First-principles data

Formula & Symmetry & Method & Result \\
\hline
In2GaAlSb3As & Pmm2 & PET-OMat-S (machine-learned potential) & conventional cell volume 252.1 Å³; number of formula units Z 1 \\
LiPt2 & P-3m1 & r²SCAN+rVV10 & unit cell volume (3 atoms) 42.60 Å³ \\
zinc-blende HgSe & F-43m & DFT (r2SCAN) & unit-cell volume 237.5 Å³; number of formula units Z 4 \\
Cd₅HgS₃TeSe₂ & Pm, #6 & revPBE+D3(BJ) & volume of the unit cell 331.9 Å³; number of formula units Z 1; volume per atom 27.66 Å³ \\